DFT results

r2SCAN+U predicts that Na2Cu(SeO4)2 (space group P-1) has a conventional cell volume of 185.8 Å³ and a number of formula units Z of 1.

r2SCAN+U gives GaCrCl3 (space group Cc) a unit cell volume (Z = 4) of 484.6 Å³.

PET-OMat-S (machine-learned potential) predicts that Ta2Co3Ru (space group R-3m) has a unit-cell volume (hexagonal axes, Z = 3) of 241.0 Å³.

r2SCAN gives HfPd (space group P2_1/m) a unit cell volume of 73.92 Å³ and a number of atoms in the cell of 4.

r2SCAN+rVV10 gives KAlSiSe4 (space group I222) a cell volume of 399.1 Å³, a number of atoms in the cell of 14 and a volume per atom of 28.51 Å³.

r2SCAN gives MgSc2Al (space group Fm-3m) a unit cell volume (Z = 4) of 332.8 Å³.

PBEsol gives TiTa2Si6 (space group C222) a volume of the conventional unit cell (Z = 2) of 255.5 Å³.

MACE-MPA-0 (machine-learned potential) gives SnSi4Ge4C (space group Cm) a unit cell volume (20 atoms) of 406.5 Å³ and a volume per atom of 20.33 Å³.

MS-PBEl gives MgPtPd2 (space group P4/mmm) a unit cell volume of 59.99 Å³, a number of atoms in the cell of 4 and a volume per atom of 15.00 Å³.

PBE predicts that HfMoO5 (space group I4mm) has a unit-cell volume (Z = 2) of 270.3 Å³.

revPBE predicts that Ge3Si3C2 (space group R3m) has a cell volume V (hexagonal axes) of 405.1 Å³, a number of formula units Z of 3 and a volume per atom of 16.88 Å³.

SOGGA11 predicts that TaP (tantalum phosphide) (space group Fm-3m) has a cell volume V of 133.7 Å³ and a number of formula units Z of 4.